Simulation summary

Formula; Space group; Functional; Remark; Result
Rb4AgAu3; Im-3m; DFT (r2SCAN); -; magnetic moment per formula unit 0.00 μB
Y5W2O12; C2/m; r2SCAN+U; -; total magnetic moment per formula unit 1.00 μB
TlYS2; R-3m; HSE06+D3; -; magnetic moment 0.00 μB per formula unit
Sc4ZrN4; C2/m; DFT (r2SCAN); -; total spin moment 0.00 μB/formula unit
Y2CoSnO6; Pmc2_1; r2SCAN+U+rVV10; -; net moment 0.00 μB/formula unit
Ba3Mn2MoO9; R3m; r2SCAN+U; -; total magnetic moment 0.00 μB/formula unit
strontium carbonate; Cmcm; DFT (r2SCAN); -; total magnetic moment 0.00 μB/formula unit
Ca5MnP4; Cm; DFT (r2SCAN); not the ground state; magnetic moment 5.0 μB/formula unit
FePt3Sb8; P2/m; DFT (r2SCAN); -; total spin moment 0.00 μB per formula unit
Ru6Rh7Co; P3m1; optB88-vdW; another spin order may be lower; net moment per formula unit 1.47 μB
KNiFeF6; P4_2/mmc; DFT (r2SCAN); -; magnetic moment 0.00 μB/formula unit
Heusler Au2MnIn; -; DFT (PBEsol); the magnetic order is undecided; total spin moment per formula unit 3.93 μB
CuS2C2O6H6; P-1; mBEEF; another spin order may be lower; magnetic moment per formula unit 1.00 μB
Sr2CuGa; R3m; rev-vdW-DF2; -; magnetic moment per formula unit 0.00 μB
LiCuGa2S4; I-4; DFT (r2SCAN); -; total magnetic moment 0.00 μB per formula unit
Sr3C6F5; P-6m2; DFT (r2SCAN); -; total magnetic moment 0.00 μB/formula unit